[r2SCAN+U shifted to the HSE06 gap] NiFe₃Sb₂(PO₄)₆ in R3, no. 146: theoretical energy difference ΔE (absorption onset minus band gap) = 0.04 eV, direct absorption onset at α = 10 μm⁻¹ = 2.13 eV, direct absorption coefficient at 589 nm = 8.2 per μm, ideal PCE at 0.5 μm absorber thickness (direct transitions only) = 23.8 %
[r2SCAN+U shifted to the HSE06 gap] Ba₂ZrMoO₆ in I4/mmm, no. 139: theoretical energy difference ΔE (absorption onset minus band gap) = 2.14 eV, direct absorption onset at α = 10 μm⁻¹ = 3.27 eV, direct absorption coefficient at 589 nm = 0.10 per μm, ideal PCE at 0.5 μm absorber thickness (direct transitions only) = 1.9 %